formula & space group & case & method & Sommerfeld coefficient γ [mJ/(mol K²)] & experiment \\
\hline
titanium tantalum gallium carbide TiTaGaC & P$\bar{3}$m1, trigonal & - & PBEsol+DMFT & 3.100 & - \\
intermetallic Ni$_{5}$PtCu$_{4}$Ga$_{2}$ & C2/m, monoclinic & - & PBEsol+DMFT & 21.02 & - \\
Ni3Co & P63/mmc & +1.2% biaxial strain in the (0001) plane & PBEsol+DMFT & 94.40 & - \\
intermetallic Pt$_{2}$NiAl$_{3}$ & R3m, rhombohedral & - & PBEsol+DMFT & 8.490 & - \\
intermetallic Ni$_{7}$Cu$_{2}$ & P$\bar{3}$1m, trigonal & - & PBEsol+DMFT & 131.40 & - \\
tetragonal AgNTi$_2$Zr & P4/mmm, tetragonal & under uniaxial strain of +1% in the [110] direction & PBEsol+DMFT & 15.085 & - \\
ZrTaNbMoS$_{8}$ & Pmm2, orthorhombic & - & PBEsol+DMFT & 24.42 & - \\
intermetallic Ru$_{3}$Ga & P6$_{3}$/mmc, hexagonal & - & PBEsol+DMFT & 25.036 & - \\
dicobalt germanide (Co$_{2}$Ge) & P$\bar{6}$2m, hexagonal & - & PBEsol+DMFT & 27.477 & - \\
niobium tin sulfide NbSn$_{2}$S$_{6}$ & R$\bar{3}$, rhombohedral & - & PBEsol+DMFT & 6.795 & - \\
intermetallic Nb$_{2}$TaAl & P4/mmm, tetragonal & - & PBEsol+DMFT & 6.820 & - \\
MgNi2Al & Fm-3m & - & PBEsol+DMFT & 5.828 & - \\
body-centered cubic vanadium metal (V) & - & -0.75% uniaxial strain along [111] & PBEsol+DMFT & 5.519 & unstrained V (Im-3m): Sommerfeld coefficient 9.92 mJ/(mol K²) \\
NiAs-type VS & P63/mmc & - & PBEsol+DMFT & 6.738 & - \\
zirconium palladium selenide Zr$_{6}$PdSe$_{2}$ & P$\bar{6}$2m, hexagonal & - & PBEsol+DMFT & 11.529 & - \\
intermetallic VPt$_{7}$ & Fm$\bar{3}$m, cubic & at 8 GPa & PBEsol+DMFT & 44.688 & - \\
intermetallic Nb$_{2}$Rh & Fmmm, orthorhombic & - & PBEsol+DMFT & 7.977 & - \\
CoB & Cmcm & - & PBEsol+DMFT & 1.974 & CoB (Pnma): Sommerfeld coefficient 0.66 mJ/(mol K²) \\
intermetallic AuPd & Pmmn, orthorhombic & on the lattice of AuCu & PBEsol+DMFT & 2.464 & - \\
intermetallic LuRhAu$_{2}$ & P4/mmm, tetragonal & on the lattice of ScRhAu2 & PBEsol+DMFT & 1.312 & - \\
TaCo2 & Cmcm & - & PBEsol+DMFT & 10.452 & - \\
zirconium vanadium carbide Zr$_{5}$VC$_{6}$ & P$\bar{3}$m1, trigonal & - & PBEsol+DMFT & 10.26 & - \\
RhLi7 & Fm-3m & - & PBEsol+DMFT & 7.680 & - \\
yttrium nickel mercury germanide YNiHgGe$_{2}$ & I$\bar{4}$m2, tetragonal & +2.25% biaxial strain in the (001) plane & PBEsol+DMFT & 3.770 & - \\